According to PBEsol, C14 TiCr2 (P63/mmc) has a unit cell volume of 155.9 Å³, a number of formula units Z of 4 and a volume per atom of 12.99 Å³.

At the SCAN level, CsK3 (Fm-3m) shows a volume of the conventional unit cell (16 atoms) of 1352 Å³ and a volume per atom of 84.51 Å³.

According to PET-MAD-S 1.6 (machine-learned potential), PdAu (R-3m) has a cell volume (hexagonal axes, 6 atoms) of 97.80 Å³.

At the r2SCAN+U+rVV10 level, PdCu3O3 (P4122, #91) shows a unit cell volume (Z = 4) of 346.9 Å³.

According to r2SCAN, C15 Cr2Ta has a unit cell volume of 327.6 Å³ and a number of formula units Z of 8.

At the rVV10 level, CdLi2GeS4 (Pmn21, #31) shows a cell volume V of 345.4 Å³ and a number of atoms in the cell of 16.

According to r2SCAN+rVV10, YRbGeS4 (P21/m, #11) has a conventional cell volume of 360.5 Å³, a number of atoms in the cell of 14 and a volume per atom of 25.75 Å³.

According to PET-OMat-S (machine-learned potential), AuCu4Al5 (Cm) has a volume of the unit cell (Z = 2) of 295.3 Å³.

At the PBEsol level, MoZrHfN3 (P3m1, #156) shows a conventional cell volume (Z = 1) of 65.85 Å³.

According to rev-vdW-DF2, rhombohedral antimony telluride (R-3m, #166) has a volume of the unit cell (hexagonal axes) of 491.1 Å³ and a number of formula units Z of 3.

At the PBE+D3(BJ) level, Ga4PN3 (P-43m) shows a cell volume (8 atoms) of 108.0 Å³.

According to HSE06, MgSrAs2O7 (P21/c, #14) has a cell volume (44 atoms) of 620.0 Å³.

According to r2SCAN, Sr3Ga3Ge2TaO14 (P321, #150) has a cell volume (23 atoms) of 312.3 Å³.

At the LDA level, titanium orthosilicate (TiSiO4) (P-6m2, #187) shows a unit cell volume of 242.9 Å³, a number of atoms in the cell of 12 and a volume per atom of 20.24 Å³.

According to HSE06, CuHoBaTe3 (Cmcm, #63) has a unit cell volume of 749.3 Å³ and a number of formula units Z of 4.

According to PET-MAD-S 1.6 (machine-learned potential), BiAgFr2Br2Cl4 (I4/mmm, #139) has a unit cell volume of 663.1 Å³ and a number of formula units Z of 2.